First-principles data

| Compound | Space group | Method | Result |
|---|---|---|---|
| GaCs2H3P4O14 | P21/c, No. 14 | r2SCAN | mh* along b 6.7 m0; effective hole mass 24° away from the [101] direction 13 m0; hole band mass in a direction inclined at 31° to [100] 24 m0 |
| Cu2CaO4 | I41/a, No. 88 | r2SCAN | basal-plane hole effective mass 5.6 m0; hole effective mass along c 12 m0 |
| AuRb3H4 | Pmmn, No. 59 | r2SCAN | effective mass of holes in the a direction 0.83 m0; hole effective mass along c 2.7 m0; mh* along b 2.9 m0 |
| MnN2Br2 | C2/m, No. 12 | r²SCAN+rVV10 | mh* along b 0.88 m0; hole band mass in a direction inclined at 2° to [100] 30 m0 |
| BiPm2K3Se6 | C2/m, No. 12 | r²SCAN+rVV10 | effective mass of holes in the a direction 1.2 m0; mh* along b 1.3 m0; mh* (⊥ ab plane) 9.8 m0 |
| Rh3PtNa3O8 | R-3m, No. 166 | r2SCAN | basal-plane hole effective mass 6.3 m0; hole effective mass along c 11 m0 |
| Ce2OCl3 | C2/m, No. 12 | r²SCAN+U | mh* along b 9.1 m0 |
| CsLaMgSe3 | Cmcm | r²SCAN+rVV10 | effective mass of holes in the a direction 1.0 m0; mh* along b 4.9 m0; hole effective mass along c 12 m0 |
| Ag5(PO4)Se | P4/nmm | r2SCAN | basal-plane hole effective mass 0.57 m0; hole effective mass along c 1.5 m0 |
| Ta2CrO5N | P21, No. 4 | r²SCAN+U | mh* along b 1.6 m0; effective hole mass 9° away from the [101] direction 19 m0; effective hole mass 27° away from the [10−1] direction 24 m0 |
| PdZnSrF6 | P312, No. 149 | r2SCAN | basal-plane hole effective mass 14 m0; hole effective mass along c 19 m0 |
| Bi2Ca2Sr | P-3m1, No. 164 | r²SCAN+rVV10 | basal-plane hole effective mass 1.9 m0; hole effective mass along c 0.21 m0 |
| HfRb2IBr5 | I4mm, No. 107 | r²SCAN+rVV10 | basal-plane hole effective mass 1.8 m0; hole effective mass along c 0.67 m0 |
| PuU2Na3N6 | C2/m, No. 12 | r2SCAN | effective hole mass 23° away from the [101] direction 23 m0 |
| CsAmS2O8 | P-3, No. 147 | r2SCAN | basal-plane hole effective mass 25 m0 |
| BeLi4Cl6 | Cc, No. 9 | r2SCAN | effective mass of holes in the a direction 1.4 m0; mh* along b 3.5 m0; mh* (⊥ ab plane) 24 m0 |